With PET-OMat-S (machine-learned potential), we obtain for a Ru-on-Pd substitution (Ru_{Pd}) in L12 Cu3Pd (1 in 8) an energy of substitution of 1.66 eV. Calculations on Se substituting for Br in hexagonal LaBr3 (P63/m) (1 in 18) with DFT-HSE06 (remark: doubtful: it includes the strain energy of another functional's geometry) yield an energy of substitution of 2.21 eV. Calculations on a Cu-on-Cd substitution (Cu_{Cd}) (site 1 of 2) in Zn2Cd2Se3Te (R3m, no. 160) (1 in 8) with MACE-MPA-0 (machine-learned potential) yield an energy of substitution of 0.90 eV. With MACE-MPA-0 (machine-learned potential), we obtain for a Zn-on-Pt substitution (Zn_{Pt}) in In2PtMg6 (P31m, no. 157) (1 in 6) an energy of substitution of 1.93 eV. Calculations on a Pt-on-Ir substitution (Pt_{Ir}) (next to 10 Ir and 2 Rh) in RhIr7 (Fm-3m, no. 225) (1 in 28) with DFT-PBEsol yield an energy of substitution of 0.10 eV. With DFT-PBEsol, we obtain for an As-on-Se substitution (As_{Se}) in SnCdCu2S2Se2 (Fmm2, no. 42) (1 in 8) an energy of substitution of 1.03 eV. Calculations on a Hf-on-Y substitution (Hf_{Y}) in AlYGe (I4/mmm, no. 139) (1 in 10) with PET-OMAD-S (machine-learned potential) yield an energy of substitution of 0.91 eV. Calculations on an In-on-Al substitution (In_{Al}) (next to 3 Ag, 6 Al and 3 Cu) in Al4CuAg2 (R3m, no. 160) (1 in 16) with r²SCAN+rVV10 (remark: doubtful: it includes the strain energy of another functional's geometry) yield an energy of substitution of 0.51 eV. Calculations on a N-on-S substitution (N_{S}) (4-fold site) in BiSbOS2 (Cmme, no. 67) (1 in 12) with MACE-MPA-0+D3(BJ) (machine-learned potential) yield an energy of substitution of 3.14 eV. With r²SCAN+SOC, we obtain for a Cl-on-S substitution (Cl_{S}) in titanium sesquisulfide (R-3, no. 148) (1 in 18) (remark: doubtful: it includes the strain energy of another functional's geometry) an energy of substitution of 0.04 eV. Calculations on Re substituting for Sn in alpha-SnS (Pnma) (1 in 16) with DFT-HSE06 yield an energy of substitution of 3.32 eV. Calculations on Pt substituting for Au (site 1 of 2) in AuCuSn2 (P-1) (1 in 6) with DFT-PBEsol yield an energy of substitution of -0.81 eV. Calculations on an Er-on-Sc substitution (Er_{Sc}) in scandium aluminate perovskite (Pnma, no. 62) (1 in 8) with DFT-PBEsol yield an energy of substitution of 0.53 eV. Calculations on a Sb-on-Ti substitution (Sb_{Ti}) in magnesium hexafluorotitanate (R-3, no. 148) (1 in 4) with DFT-HSE06 (remark: doubtful: it includes the strain energy of another functional's geometry) yield an energy of substitution of 7.76 eV. Calculations on Br substituting for Cl (site 2 of 3) in La2H2Cl3I (P3m1) (1 in 12) with DFT (LDA) (remark: doubtful: it includes the strain energy of another functional's geometry) yield an energy of substitution of 0.23 eV. With DFT-r2SCAN, we obtain for a Te-on-S substitution (Te_{S}) (site 2 of 2) in Cu2B2S3Se (C2, no. 5) (1 in 12) an energy of substitution of 1.74 eV. Calculations on Ru substituting for Mo in A15 Mo3Al (Pm-3n) (1 in 24) with DFT-r2SCAN yield an energy of substitution of 0.10 eV. With vdW-DF2, we obtain for a Ta-on-Mo substitution (Ta_{Mo}) (next to 3 S and 3 Se) in Mo2WS3Se3 (P3m1, no. 156) (1 in 8) (remark: doubtful: it includes the strain energy of another functional's geometry) an energy of substitution of -0.67 eV. Calculations on Pb substituting for In (site 2 of 5) in In5GaP4Sb2 (Cm) (1 in 15) with DFT-r2SCAN yield an energy of substitution of 1.46 eV. Calculations on an Al-on-Ni substitution (Al_{Ni}) in NiPtNb2 (P4/mmm, no. 123) (1 in 8) with DFT-r2SCAN yield an energy of substitution of -0.58 eV. With DFT-r2SCAN, we obtain for a Se-on-O substitution (Se_{O}) (4-fold site) in hexagonal lanthana (P-3m1, no. 164) (1 in 27) (remark: doubtful) an energy of substitution of 4.83 eV. With DFT-r2SCAN, we obtain for N substituting for O (4-fold site) in Ti3O4 (I4/mmm) (1 in 20) an energy of substitution of 2.24 eV. With DFT-r2SCAN, we obtain for Se substituting for Te (next to 1 Bi and 5 Sn) in Sn4BiTe5 (I4/m) (1 in 15) an energy of substitution of -0.18 eV. With SevenNet-0 (machine-learned potential), we obtain for a Sn-on-Ge substitution (Sn_{Ge}) in C11b molybdenum digermanide (1 in 18) an energy of substitution of 0.76 eV.